First-principles data

r2SCAN meta-GGA predicts that Ca₂PdZn₃Al₄ (P4̄m2) has a nearest-neighbour bond length d(Pd–Al) of 2.52 Å, a nearest-neighbour bond length d(Zn–Al) of 2.52 Å and a nearest-neighbour bond length d(Ca–Zn) of 3.19 Å.